Simulation summary

We ran r²SCAN on Ir3Nb2Mg2 (space group R-3m, rhombohedral) (remark: metallic, and in good metals electrons carry most of the heat) and found that its B/G ratio is 2.18, its longitudinal acoustic velocity is 4.68 km s⁻¹, its vt is 2.50 km s⁻¹, its average sound velocity is 2.79 km s⁻¹, its characteristic Debye temperature Θ is 319 K and its amorphous limit of the lattice thermal conductivity is 0.79 W/mK.

When Hf2Se3S3 (space group Pm) is calculated with r²SCAN+rVV10, the B/G ratio is 1.69, the longitudinal acoustic velocity is 3.31 km s⁻¹, the vt is 1.90 km s⁻¹, the average sound velocity is 2.11 km s⁻¹, the characteristic Debye temperature Θ is 223 K and the amorphous limit of the lattice thermal conductivity is 0.50 W/mK.